DFT results

According to r2SCAN, trigonal Rb2PtF6 (rubidium platinum fluoride) (P-3m1) has a unit cell volume (Z = 1) of 146.2 Å³ and a volume per atom of 16.25 Å³. At the r2SCAN level, Lu4IrCuZn2 (R-3m) shows a unit cell volume (hexagonal axes) of 471.4 Å³ and a number of atoms in the cell of 24.